First-principles data

Ti2Sn (P63/mmc) was studied in PET-OMAD-S (machine-learned potential), where its volume of the unit cell (6 atoms) equals 106.0 Å³ and its volume per atom equals 17.67 Å³.

GaNb<sub>4</sub>C<sub>2</sub> (R-3m, No. 166) was studied in DFT-PBEsol, where its cell volume V (hexagonal axes, Z = 3) equals 295.5 Å³.

TaHfC<sub>2</sub> (P4/mmm, No. 123) was studied in PET-MAD-S 1.6 (machine-learned potential), where its conventional cell volume equals 46.79 Å³ and its number of atoms in the cell equals 4.

Within MACE-MPA-0 (machine-learned potential), GaCd<sub>2</sub>Ni<sub>3</sub> (P4/mmm, No. 123) is found to have a volume of the conventional unit cell (Z = 1) of 86.23 Å³ and a volume per atom of 14.37 Å³.

Within DFT (r2SCAN), klockmannite CuSe (P6<sub>3</sub>/mmc, No. 194) is found to have a unit cell volume of 238.3 Å³ and a number of formula units Z of 6.

VTi<sub>2</sub>C<sub>2</sub>N (C2/m, No. 12) was studied in DFT (r2SCAN), where its volume of the conventional unit cell (12 atoms) equals 114.1 Å³ and its volume per atom equals 9.509 Å³.

Sn<sub>3</sub>Ag<sub>5</sub> (C2/m, No. 12) was studied in hybrid DFT (HSE06), where its cell volume V equals 333.4 Å³ and its number of atoms in the cell equals 16.

Within DFT (r2SCAN), AgCdInS3 (Cm) is found to have a unit cell volume (Z = 2) of 299.0 Å³.